In2Ba6O (space group P21/c, no. 14); DFT-r2SCAN; unit cell volume (18 atoms): 725.0 Å³; volume per atom: 40.28 Å³
LiBaN (space group Pnma); DFT-r2SCAN; unit cell volume: 222.6 Å³; number of atoms in the cell: 12